Computed values

At the r²SCAN level, BaPd2In2 (C2/m) shows a formation enthalpy of -0.67 eV atom⁻¹. At the r²SCAN+rVV10 level, Rb2GeSe3 (P-1) shows a formation enthalpy of -1.03 eV atom⁻¹.